Calculated properties

RuCu4Au4 (I4/mmm)
functional: GGA-PBEsol
density of states within about 0.2 eV of the Fermi energy: 0.790 states/eV per atom
electron spin polarization in an energy window around EF: -19.39 %
largest single-site spin moment (m_max): 0.490 Bohr magnetons

Li4MgAu (P6/mmm), (20-21) surface
functional: r²SCAN
specific surface energy: 0.60 J m-2

V3AuB5 (P-3m1)
functional: r²SCAN
formation energy per atom: -0.67 eV atom⁻¹

CsPuGeS3 (P2_1/m)
functional: HSE
theoretical direct gap Eg^dir: 1.46 eV